Computed values

Calculations on CsKRb₂Ag₄Te₄ (I4mm, No. 107) with r2SCAN+D4 yield a unit-cell volume (24 atoms) of 782.4 Å³.
With LDA, we obtain for LiRuIn₂ (Fm-3m, No. 225) a unit-cell volume (16 atoms) of 256.3 Å³.
Calculations on TaRu2Cu (I-4m2) with r2SCAN-L yield a unit-cell volume (Z = 2) of 114.7 Å³.
Calculations on Sn₂SbTe (R3m, No. 160) with r2SCAN+rVV10 yield a unit-cell volume (hexagonal axes) of 789.8 Å³, a number of atoms in the cell of 24 and a volume per atom of 32.91 Å³.
Calculations on MgGe2 (R-3m) with r2SCAN yield a unit-cell volume (hexagonal axes) of 186.8 Å³ and a number of atoms in the cell of 9.
With PBE, we obtain for Sr₂TiSnO₆ (Fm-3m, No. 225) a unit-cell volume of 522.4 Å³, a number of atoms in the cell of 40 and a volume per atom of 13.06 Å³.
With r2SCAN+rVV10, we obtain for Tl₃PaPu₃Se₈ (R-3m, No. 166) a unit-cell volume (hexagonal axes, 45 atoms) of 1424 Å³ and a volume per atom of 31.65 Å³.
Calculations on TaMn₂AlB₄ (Pmmm, No. 47) with PBEsol yield a unit-cell volume (8 atoms) of 73.41 Å³.
Calculations on Na₂TaNbO₆ (R-3, No. 148) with PET-MAD-S 1.6 (machine-learned potential) yield a unit-cell volume (hexagonal axes) of 354.5 Å³ and a number of formula units Z of 3.
With PBE, we obtain for zinc-blende GaP a unit-cell volume of 167.6 Å³ and a number of atoms in the cell of 8.
With r2SCAN, we obtain for HfCo₄B₄ (P4₂/n, No. 86) a unit-cell volume (Z = 2) of 164.0 Å³ and a volume per atom of 9.110 Å³.
Calculations on Au₂InPdSb₂ (R3m, No. 160) with OFR2 yield a unit-cell volume (hexagonal axes, Z = 3) of 407.8 Å³.
Calculations on Ti3Pd5 (P4/mmm) with EAM (force field) (remark: doubtful: it relaxed to a cell whose proportions differ from the given one's by over 8%) yield a unit-cell volume (8 atoms) of 131.1 Å³.
With PET-OMAD-S (machine-learned potential), we obtain for BiNiO₃ (R3c, No. 161) a unit-cell volume (hexagonal axes) of 333.4 Å³, a number of formula units Z of 6 and a volume per atom of 11.11 Å³.
With PBE, we obtain for ordered Sn₀.₇₅Si₀.₂₅O₂ (Immm, No. 71) a unit-cell volume of 274.8 Å³ and a number of atoms in the cell of 24.
With r2SCAN+D3(BJ), we obtain for Sb3GaSe4Te2 (Cm) a unit-cell volume of 571.3 Å³, a number of atoms in the cell of 20 and a volume per atom of 28.56 Å³.